When CaPtInGa (C2/m) is calculated with DFT (r2SCAN), the volume-specific absorption cross-section σ_abs/V of a small sphere in H₂O (400–700 nm) is 18 μm²/μm³ and the volume-specific absorption cross-section σ_abs/V of a small sphere in H₂O (700–1350 nm) is 6.1 μm²/μm³.
We ran DFT (r2SCAN) on AlPd4NiP (P4/mmm, tetragonal) and found that its volume-specific absorption cross-section σ_abs/V of a small sphere in H₂O (400–700 nm) is 17 μm²/μm³ and its volume-specific absorption cross-section σ_abs/V of a small sphere in H₂O (700–1350 nm) is 2.5 μm²/μm³.
We ran DFT (r2SCAN) on InZn4Pt5 (P4/mmm, tetragonal) and found that its volume-specific absorption cross-section σ_abs/V of a small sphere in H₂O (400–700 nm) is 20 μm²/μm³ and its volume-specific absorption cross-section σ_abs/V of a small sphere in H₂O (700–1350 nm) is 5.5 μm²/μm³.
When ZrIn2Al (I-4m2) is calculated with DFT (r2SCAN), the volume-specific absorption cross-section σ_abs/V of a small sphere in H₂O (400–700 nm) is 7.5 μm²/μm³ and the volume-specific absorption cross-section σ_abs/V of a small sphere in H₂O (700–1350 nm) is 4.5 μm²/μm³.
When Ga6Zr5 (Cmmm, orthorhombic) is calculated with DFT (r2SCAN), the volume-specific absorption cross-section σ_abs/V of a small sphere in H₂O (400–700 nm) is 15 μm²/μm³ and the volume-specific absorption cross-section σ_abs/V of a small sphere in H₂O (700–1350 nm) is 5.8 μm²/μm³.
When Zr2Hf (P-62m, hexagonal) is calculated with DFT (r2SCAN), the volume-specific absorption cross-section σ_abs/V of a small sphere in H₂O (400–700 nm) is 11 μm²/μm³ and the volume-specific absorption cross-section σ_abs/V of a small sphere in H₂O (700–1350 nm) is 3.9 μm²/μm³.
We ran DFT (r2SCAN) on In7Te (Fm-3m, cubic) and found that its volume-specific absorption cross-section σ_abs/V of a small sphere in H₂O (400–700 nm) is 8.1 μm²/μm³ and its volume-specific absorption cross-section σ_abs/V of a small sphere in H₂O (700–1350 nm) is 2.3 μm²/μm³.
When Y3Mg2Pd4 (C2/m) is calculated with DFT (r2SCAN), the volume-specific absorption cross-section σ_abs/V of a small sphere in H₂O (400–700 nm) is 28 μm²/μm³ and the volume-specific absorption cross-section σ_abs/V of a small sphere in H₂O (700–1350 nm) is 5.3 μm²/μm³.
When Fe3Ni3Rh2 (Pmmm) is calculated with DFT (r2SCAN), the volume-specific absorption cross-section σ_abs/V of a small sphere in H₂O (400–700 nm) is 11 μm²/μm³ and the volume-specific absorption cross-section σ_abs/V of a small sphere in H₂O (700–1350 nm) is 4.1 μm²/μm³.
When ZnAu2Ca2 (Immm, orthorhombic) is calculated with DFT (r2SCAN), the volume-specific absorption cross-section σ_abs/V of a small sphere in H₂O (400–700 nm) is 32 μm²/μm³ and the volume-specific absorption cross-section σ_abs/V of a small sphere in H₂O (700–1350 nm) is 4.9 μm²/μm³.
When AuCuYSi2 (I-4m2, tetragonal) is calculated with DFT (r2SCAN), the volume-specific absorption cross-section σ_abs/V of a small sphere in H₂O (400–700 nm) is 14 μm²/μm³ and the volume-specific absorption cross-section σ_abs/V of a small sphere in H₂O (700–1350 nm) is 5.7 μm²/μm³.
When Zn3InGa2 (C2/m) is calculated with DFT (r2SCAN), the volume-specific absorption cross-section σ_abs/V of a small sphere in H₂O (400–700 nm) is 5.0 μm²/μm³ and the volume-specific absorption cross-section σ_abs/V of a small sphere in H₂O (700–1350 nm) is 1.6 μm²/μm³.
When ZnPdBa (P2_13, cubic) is calculated with DFT (r2SCAN), the volume-specific absorption cross-section σ_abs/V of a small sphere in H₂O (400–700 nm) is 26 μm²/μm³ and the volume-specific absorption cross-section σ_abs/V of a small sphere in H₂O (700–1350 nm) is 7.8 μm²/μm³.
When SnPdNb2 (Immm, orthorhombic) is calculated with DFT (r2SCAN), the volume-specific absorption cross-section σ_abs/V of a small sphere in H₂O (400–700 nm) is 13 μm²/μm³ and the volume-specific absorption cross-section σ_abs/V of a small sphere in H₂O (700–1350 nm) is 5.0 μm²/μm³.
We ran DFT (r2SCAN) on CsCl-type ZnNd and found that its volume-specific absorption cross-section σ_abs/V of a small sphere in H₂O (400–700 nm) is 16 μm²/μm³ and its volume-specific absorption cross-section σ_abs/V of a small sphere in H₂O (700–1350 nm) is 5.0 μm²/μm³.
We ran DFT (r2SCAN) on La5Ge3C (P6_3/mcm, hexagonal) and found that its volume-specific absorption cross-section σ_abs/V of a small sphere in H₂O (400–700 nm) is 14 μm²/μm³ and its volume-specific absorption cross-section σ_abs/V of a small sphere in H₂O (700–1350 nm) is 5.7 μm²/μm³.
When Ga2Au5Cu4 (C2/m, monoclinic) is calculated with DFT (r2SCAN), the volume-specific absorption cross-section σ_abs/V of a small sphere in H₂O (400–700 nm) is 20 μm²/μm³ and the volume-specific absorption cross-section σ_abs/V of a small sphere in H₂O (700–1350 nm) is 2.3 μm²/μm³.
When Sc4Ni2Ru (R-3m) is calculated with DFT (r2SCAN), the volume-specific absorption cross-section σ_abs/V of a small sphere in H₂O (400–700 nm) is 17 μm²/μm³ and the volume-specific absorption cross-section σ_abs/V of a small sphere in H₂O (700–1350 nm) is 6.3 μm²/μm³.
When SnZnAg2 (P4/mmm, tetragonal) is calculated with DFT (r2SCAN), the volume-specific absorption cross-section σ_abs/V of a small sphere in H₂O (400–700 nm) is 12 μm²/μm³ and the volume-specific absorption cross-section σ_abs/V of a small sphere in H₂O (700–1350 nm) is 2.3 μm²/μm³.
When Y2HfAlN (P4/mmm) is calculated with DFT (r2SCAN), the volume-specific absorption cross-section σ_abs/V of a small sphere in H₂O (400–700 nm) is 14 μm²/μm³ and the volume-specific absorption cross-section σ_abs/V of a small sphere in H₂O (700–1350 nm) is 3.6 μm²/μm³.
We ran r²SCAN+rVV10 on ThGeTe (I4/mmm, tetragonal) and found that its volume-specific absorption cross-section σ_abs/V of a small sphere in H₂O (400–700 nm) is 8.3 μm²/μm³ and its volume-specific absorption cross-section σ_abs/V of a small sphere in H₂O (700–1350 nm) is 9.0 μm²/μm³.
When FeSiP6 (C2/m, monoclinic) is calculated with DFT (r2SCAN), the volume-specific absorption cross-section σ_abs/V of a small sphere in H₂O (400–700 nm) is 4.5 μm²/μm³ and the volume-specific absorption cross-section σ_abs/V of a small sphere in H₂O (700–1350 nm) is 0.93 μm²/μm³.
We ran DFT (r2SCAN) on Al2Zr9Sc (P4/mmm, tetragonal) and found that its volume-specific absorption cross-section σ_abs/V of a small sphere in H₂O (400–700 nm) is 15 μm²/μm³ and its volume-specific absorption cross-section σ_abs/V of a small sphere in H₂O (700–1350 nm) is 4.0 μm²/μm³.
When Ga12Hf3Sc (P4mm, tetragonal) is calculated with DFT (r2SCAN), the volume-specific absorption cross-section σ_abs/V of a small sphere in H₂O (400–700 nm) is 8.2 μm²/μm³ and the volume-specific absorption cross-section σ_abs/V of a small sphere in H₂O (700–1350 nm) is 3.3 μm²/μm³.